DFT results

NaAc2FeSe6 in Fm-3m, cubic
functional: PBEsol+SOC
remark: another spin order may be lower
magnetic moment: 2.44 μB/formula unit

TaNbS4 in Pmma
functional: r2SCAN+rVV10
total magnetic moment: 0.00 μB/formula unit

Rb4Pb2Zr3O7 in P-1, triclinic
functional: DFT (r2SCAN)
total magnetic moment: 0.00 μB per formula unit

HfTiRu2 in R-3m, rhombohedral
functional: DFT (r2SCAN)
net magnetic moment: 0.00 μB per formula unit

CuV2S4 in Fd-3m, cubic
functional: AM05
remark: in its own antiferromagnetic order
total spin moment per formula unit: 0.00 μB

LiV2Bi3O8 in Cm, monoclinic
functional: PBE+U
remark: another spin order may be lower
total magnetic moment per formula unit: 4.00 Bohr magnetons

TiO2(B) in C2/m
functional: r2SCAN+rVV10
net magnetic moment: 0.00 μB/formula unit

Al2SnAs2 in Pmn2_1, orthorhombic
functional: r2SCAN+rVV10
net moment: 0.00 μB/formula unit